First-principles data

crystal & symmetry & system & functional & remark & result \\
\hline
Ni$_{3}$Zr$_{3}$Sb$_{4}$ & I$\bar{4}$3d, #220 & electron carriers & r2SCAN with spin–orbit coupling & The undoped crystal's own electrons and holes change the coefficient by 10 μV/K or more up to 10¹⁹ per cm³ at 600 K and up to 10¹⁹ at 900 K, and the second set's often at heavier doping and lower temperature too. Those values hang on the gap, and on giving electrons and holes the same relaxation time. HSE06 gives these bands a gap of 0.55 eV & maximum PF/τ at 300 K 5.4 ×10¹⁰ W/(m K² s); maximum PF/τ at 600 K 13 ×10¹⁰ W/(m K² s); maximum PF/τ at 900 K 21 ×10¹⁰ W/(m K² s) \\
Au$_{2}$Sr$_{5}$O$_{8}$ & I4/mmm, #139 & at 600 K & r2SCAN & - & a-axis lattice thermal conductivity 2.4 W m-1 K-1; κ$_{L}$,b 2.4 W m-1 K-1; lattice thermal conductivity along the c axis 2.6 W m-1 K-1 \\
amorphous Mg–Si–O (21 at.% Mg, 19.4 at.% Si and 59.7 at.% O) & - & - & a learned potential & - & density (d) 2.657 g cm⁻³; number of atoms per unit volume 79.69 atoms/nm³; average cation coordination number 4.421 \\
Ga$_{3}$AuSc$_{2}$ & P3m1, #156 & - & r2SCAN & - & a-axis lattice constant 4.324 angstrom; length of lattice vector c 6.774 angstrom; crystal density 7.509 g cm⁻³; mean nearest-neighbor separation 2.661 angstrom \\
MgTi3Zn6 & P21/m & - & r2SCAN & - & electronic density of states at the Fermi level N(E$_{F}$) 0.35 per eV per atom \\
SnAg$_{2}$BaSe$_{3}$S & P1, #1 & - & r2SCAN with spin–orbit coupling & The undoped crystal's own electrons and holes change the coefficient by 10 μV/K or more up to 10¹⁸ per cm³ at 600 K and up to 10¹⁹ at 900 K, and the second set's often at heavier doping and lower temperature too. Those values hang on the gap, and on giving electrons and holes the same relaxation time. r2SCAN usually makes a gap too narrow. HSE06 gives these bands a gap of 0.98 eV & intrinsic S at T = 300 K along the principal axis with the smallest σ -204 uV/K; intrinsic S at T = 600 K along the principal axis with the smallest σ -110 uV/K; intrinsic S at T = 900 K along the principal axis with the smallest σ -58 uV/K \\
Cs$_{6}$O$_{2}$Te & P31m, #157 & - & r2SCAN+rVV10 shifted to the HSE06 gap & - & n$_{o}$(589 nm) 2.03; real part of the refractive index for E ∥ c at 589 nm 2.09 \\
Sr4MoVO8 & Cmmm & neutral Sr vacancy (site 2 of 2), 28-atom cell & optPBE-vdW & doubtful & electron spin polarization in an energy window around E$_{F}$ 50.81 %; net spin magnetization integrated over the cell 2.422 μ_B \\